Computed values

Q: What does r2SCAN meta-GGA give for manganese carbodiimide (space group No. 166)?
A: The total magnetic moment is 0.00 μB per formula unit.

Task: estimate the r2SCAN+rVV10 result for AgAu₅Se₃ (space group No. 2).
Answer: total magnetic moment 0.00 μB per formula unit

Task: estimate the r2SCAN meta-GGA result for Y₂V₂Si₂C (space group No. 12).
Answer: total magnetic moment 0.00 μB per formula unit

Task: estimate the HSE06+D3(BJ) result for chromium pentafluoride (space group No. 12) (remark: another spin order may be lower).
Answer: total magnetic moment 1.00 μB per formula unit

Task: estimate the DFT (PBEsol) result for Cu3Mn3BiSb2 (space group P3m1) (remark: another spin order may be lower).
Answer: total magnetic moment 12.93 μB per formula unit

Q: What does r2SCAN meta-GGA give for MnFe₅PtCo (space group No. 38) (remark: another spin order may be lower)?
A: The total magnetic moment is 19.71 μB per formula unit.

Task: estimate the r2SCAN meta-GGA result for Zn₂NBr (space group No. 122).
Answer: total magnetic moment 0.00 μB per formula unit

Task: estimate the r2SCAN meta-GGA result for Na₂Ta₂O₅F₂ (space group No. 46).
Answer: total magnetic moment 0.00 μB per formula unit

Task: estimate the r2SCAN+U result for Sr₂CrMoO₆ (space group No. 12).
Answer: total magnetic moment 0.00 μB per formula unit

Task: estimate the r2SCAN meta-GGA result for Ta₅Co (space group No. 65).
Answer: total magnetic moment 0.79 μB per formula unit

Q: What does r2SCAN+rVV10 give for SrSn₃Te₄ (space group No. 123)?
A: The total magnetic moment is 0.00 μB per formula unit.

Q: What does r2SCAN meta-GGA give for Ca₆Rh₂Pd (space group No. 71)?
A: The total magnetic moment is 0.29 μB per formula unit.

Task: estimate the r2SCAN meta-GGA result for Mg₃Zn (space group No. 194).
Answer: total magnetic moment 0.00 μB per formula unit

Task: estimate the r2SCAN+rVV10 result for Zr2SbN2 (space group I4/mmm).
Answer: total magnetic moment 0.00 μB per formula unit

Task: estimate the r2SCAN meta-GGA result for MoRu₃Co₂ (space group No. 187) (remark: another spin order may be lower).
Answer: total magnetic moment 3.76 μB per formula unit

Task: estimate the BLYP result for zircon gadolinium vanadate (remark: in its own antiferromagnetic order).
Answer: total magnetic moment 0.00 μB per formula unit

Q: What does r2SCAN meta-GGA give for Na₂BeGeO₄ (space group No. 7)?
A: The total magnetic moment is 0.00 μB per formula unit.

Task: estimate the WC result for La₆TiVO₁₂ (space group No. 189) (remark: another spin order may be lower).
Answer: total magnetic moment 2.45 μB per formula unit

Q: What does r2SCAN meta-GGA give for Hf4GaN2 (space group Cmcm)?
A: The total magnetic moment is 0.00 μB per formula unit.

Task: estimate the HSE06 hybrid DFT result for TiV₃O₉ (space group No. 9) (remark: the magnetic order is undecided).
Answer: total magnetic moment 1.00 μB per formula unit

Q: What does r2SCAN meta-GGA give for Hf₂Ta₃Pd (space group No. 123)?
A: The total magnetic moment is 0.00 μB per formula unit.

Q: What does r2SCAN meta-GGA give for Cd2BeO3 (space group Pca21)?
A: The total magnetic moment is 0.00 μB per formula unit.

Q: What does r2SCAN meta-GGA give for α-yttrium disilicate (space group No. 2)?
A: The total magnetic moment is 0.00 μB per formula unit.

Task: estimate the r2SCAN-L result for ReNi2Pd2Cu3 (space group P4mm) (remark: another spin order may be lower).
Answer: total magnetic moment 2.04 μB per formula unit

Task: estimate the r2SCAN+U result for Na₂LiVF₆ (space group No. 12) (remark: the magnetic order is undecided).
Answer: total magnetic moment 2.0 μB per formula unit

Q: What does DFT (PBE) give for Fe₁₄CoNi (space group No. 65)?
A: The total magnetic moment is 36.28 μB per formula unit.

Task: estimate the HSE06 hybrid DFT result for VZr₂S₃Se₃ (space group No. 156) (remark: another spin order may be lower).
Answer: total magnetic moment 1.01 μB per formula unit

Q: What does r2SCAN+U give for PbNi2F6 (space group P-31m)?
A: The total magnetic moment is 0.00 μB per formula unit.

Q: What does r2SCAN meta-GGA give for Ba(O₂)₃ (space group No. 15)?
A: The total magnetic moment is 0.00 μB per formula unit.

Task: estimate the r2SCAN+rVV10 result for Zn₂S₃ (space group No. 4).
Answer: total magnetic moment 0.00 μB per formula unit

Task: estimate the DFT (PBEsol) result for Mn₂ZnGa (space group No. 225) (remark: another spin order may be lower).
Answer: total magnetic moment 4.62 μB per formula unit

Q: What does r2SCAN meta-GGA give for MgHfZn₂ (space group No. 160) (remark: the magnetic order is undecided)?
A: The total magnetic moment is 0.59 μB per formula unit.